Computed values

formula	symmetry	case	theory	remark	result
CoWO3F2	Cmcm	-	r²SCAN+U	-	vibrational entropy (50 K) 13.3 J/(mol K); vibrational entropy (100 K) 43.4 J/(mol K); vibrational entropy (200 K) 106.4 J/(mol K); vibrational entropy (298 K) 156.1 J/(mol K); vibrational entropy (600 K) 261.1 J/(mol K); vibrational entropy (1000 K) 345.8 J/(mol K)
Hf2AlB6	P6/mmm	-	r²SCAN, harmonic, at constant volume	-	harmonic heat capacity at 298 K by r2SCAN 143.1 J/(mol K)
BaFe2O4	Cmc21	-	r²SCAN+U	-	vibrational entropy (50 K) 16.1 J/(mol K); vibrational entropy (100 K) 51.1 J/(mol K); vibrational entropy (200 K) 115.5 J/(mol K); vibrational entropy (298 K) 165.9 J/(mol K); vibrational entropy (600 K) 273.0 J/(mol K); vibrational entropy (1000 K) 358.4 J/(mol K)
Mg2Ga4Ge	I4/mmm	-	DFT (r2SCAN)	-	energy above hull 56 meV/atom; cohesive energy 2.76 eV/atom; states at Fermi level 0.22 per eV per atom; unenhanced Sommerfeld coefficient 3.57 mJ/(mol K²); density 5.04 g/cm³
Cs3In2Cl6	I4/mmm	-	r²SCAN+rVV10	-	energy above hull 64 meV/atom; cohesive energy 3.23 eV/atom; states at Fermi level 0.10 per eV per atom; unenhanced Sommerfeld coefficient 2.6 mJ/(mol K²); density 3.81 g/cm³
amorphous Si61Ga39 oxide	-	-	r²SCAN+rVV10	a learned potential made the glass; the cells have voids	vibrational entropy at 300 K 1.97 k_B per atom; zero-point energy 92.7 meV/atom
Co2AgNi5	P2	biaxially strained by +0.75% in the (001) plane	PBEsol+DMFT	-	electronic heat capacity coefficient γ 223.36 mJ/(mol K²)
Mn2Pd4InSb	R-3m	-	DFT (r2SCAN)	-	energy above hull 22 meV/atom; cohesive energy 3.99 eV/atom; states at Fermi level 0.37 per eV per atom; unenhanced Sommerfeld coefficient 7.04 mJ/(mol K²); density 9.78 g/cm³; formation energy with spin-orbit coupling -0.505 eV/atom
a-Mo0.6W0.4	-	-	DFT (r2SCAN)	a learned potential made the glass; some cells are partly ordered	states at Fermi level 0.77 per eV per atom; bare Sommerfeld coefficient 2.2 ×10⁻⁴ k_B/K per atom
Mg5Zn2In	I4/mcm	-	DFT (r2SCAN)	-	energy above hull 43 meV/atom; cohesive energy 1.81 eV/atom; states at Fermi level 0.38 per eV per atom; unenhanced Sommerfeld coefficient 7.28 mJ/(mol K²); density 3.68 g/cm³
LaAg3Ga3	P21/m	-	DFT (r2SCAN)	-	energy above hull 83 meV/atom; cohesive energy 3.33 eV/atom; states at Fermi level 0.37 per eV per atom; unenhanced Sommerfeld coefficient 6.02 mJ/(mol K²); density 8.00 g/cm³
TaCo2Cu	P4/mmm	-	DFT (r2SCAN)	-	energy above hull 92 meV/atom; cohesive energy 5.34 eV/atom; states at Fermi level 0.12 per eV per atom; unenhanced Sommerfeld coefficient 1.12 mJ/(mol K²); density 12.43 g/cm³; formation energy with spin-orbit coupling -0.018 eV/atom